DFT results

formula & symmetry & functional & result \\
\hline
Mn4NbMg & F-43m & r²SCAN & mean Bader atomic volume of magnesium 5.5 Å3; mean Bader atomic volume of niobium 18.6 Å3; mean Bader atomic volume of manganese 15.8 Å3 \\
V3CaO7 & Pnma & Boltzmann equation in the hybrid HSE06 & off-diagonal fraction κOD/κL at 300 K from phonon Boltzmann transport at the HSE06 level 9.09 %; mean ratio of phonon linewidth to phonon frequency at 300 K from the Boltzmann equation with HSE06 force constants 1.52 % \\